| Crystal | Symmetry | Method | Total moment μ$_{tot}$ [μB per formula unit] |
|---|---|---|---|
| BaMnCm$_{2}$S$_{5}$ | I4/mcm | r²SCAN | 0.00 |